Simulation summary

Ti-Al compound Ti3Al5 (space group I4/mmm) by r²SCAN => unscreened Drude plasma energy 3.78 eV, minimum principal-axis bare plasma energy ħω_p,min 2.97 eV, lowest bulk plasmon energy 16.92 eV, quasi-static Q_LSPR (−ε_1/ε_2) at 633 nm 0.05, opaque-surface solar absorptance α_sol 43 %, T_vis of a 10 nm film 21 %